Ba2Mn2OSe2F2 in I4/mmm by r2SCAN => volume of the unit cell (Z = 2) 357.5 Å³
Mg3Pt2Hg in P4/mmm by r2SCAN => volume of the unit cell (6 atoms) 102.7 Å³
Mg3ZnGe4As8 in P1 by r2SCAN => volume of the unit cell 387.0 Å³, number of formula units Z 1, volume per atom 24.19 Å³
BaAl2 in P6/mmm by r2SCAN => volume of the unit cell (3 atoms) 95.04 Å³, volume per atom 31.68 Å³
RbKCl2 in P4/mmm by PBE => volume of the unit cell 140.8 Å³, number of formula units Z 1, volume per atom 35.21 Å³
Ba2ZrSnO6 in Fm-3m by r2SCAN => volume of the unit cell 579.5 Å³, number of formula units Z 4, volume per atom 14.49 Å³
Zr2BAs in Cmcm by MS1 => volume of the unit cell 267.3 Å³, number of formula units Z 4
rhombohedral S in R-3 by r2SCAN+D3(BJ) => volume of the unit cell (hexagonal axes) 416.0 Å³, number of atoms in the cell 18
Ba2BiScO6 in Fm-3m by r2SCAN => volume of the unit cell (Z = 4) 589.2 Å³, volume per atom 14.73 Å³
NiCuZn2 in Fm-3m by r2SCAN => volume of the unit cell 191.7 Å³, number of formula units Z 4, volume per atom 11.98 Å³
Cd5SeS4 in Cmc21 by r2SCAN => volume of the unit cell 1040 Å³, number of formula units Z 4
Nb6AgAu3 in Amm2 by r2SCAN => volume of the unit cell (Z = 2) 353.5 Å³